DFT results

MgLa2SiO6 (space group R-3) was studied in r2SCAN, where its unit-cell volume (hexagonal axes, Z = 3) equals 331.1 Å³.
La3NbO6 (space group R-3c) was studied in PBE, where its unit-cell volume (hexagonal axes) equals 852.6 Å³ and its number of atoms in the cell equals 60.
Within r2SCAN, TaPt12Sn3 (space group P4/mmm) is found to have a unit-cell volume of 258.9 Å³ and a number of atoms in the cell of 16.
Within LDA, ScGeSbTe4 (space group R3m) is found to have a unit-cell volume (hexagonal axes) of 596.6 Å³ and a number of atoms in the cell of 21.
Within r2SCAN+D3(BJ), SnPt4S3Se7 (space group P3m1) is found to have a unit-cell volume of 317.9 Å³ and a number of atoms in the cell of 15.
Within r2SCAN+rVV10, VOsSb (space group F-43m) is found to have a unit-cell volume (Z = 4) of 219.0 Å³ and a volume per atom of 18.25 Å³.
Within r2SCAN+D3(BJ), Au2ScGaS4 (space group P-3m1) is found to have a unit-cell volume (Z = 1) of 167.8 Å³ and a volume per atom of 20.98 Å³.
Within HSE06, NiAs-type MnSe (space group P63/mmc) is found to have a unit-cell volume (4 atoms) of 81.00 Å³ and a volume per atom of 20.25 Å³.